{"formula": "B6As (0001) covered by HfS2 (0001)", "xc": "r²SCAN+rVV10", "work of separation [J/m²]": 1.21, "shortest distance across [Å]": 1.91, "interface dipole [eV]": 1.30}